Simulation summary

| formula | space group | method | volume [Å³/atom] |
|---|---|---|---|
| ordered Mg$_{0.2}$Zn$_{0.8}$Au | P4/mmm, No. 123 | DFT (r2SCAN) | 16.0 |
| Sr$_4$ZnCdBi$_4$ | Cm, No. 8 | HISS | 34.9 |
| Rb2CeNp2S6 | C2/m | r²SCAN+rVV10 | 30.6 |
| K2InAs2 | C2/m | r²SCAN+rVV10 | 29.5 |
| Ta$_3$Pd$_3$Te$_{14}$ | P2$_1$/m, No. 11 | r²SCAN+rVV10 | 27.4 |
| PbHg$_4$Se$_2$Te$_3$ | C2/m, No. 12 | SevenNet-0 (machine-learned potential) | 29.2 |
| Ba$_2$NbO$_3$N | Immm, No. 71 | DFT (r2SCAN) | 16.3 |
| Ti3AlP4 | P3m1 | r²SCAN+rVV10 | 16.5 |
| Hf$_2$N$_2$O | C2/m, No. 12 | BEEF-vdW | 13.7 |
| Ba2CrNpO6 | Fm-3m | r²SCAN+U | 14.3 |
| CaSc$_2$Pt$_2$ | I4/mmm, No. 139 | DFT (r2SCAN) | 22.4 |
| In2Se | P-3m1 | DFT-PBEsol | 26.2 |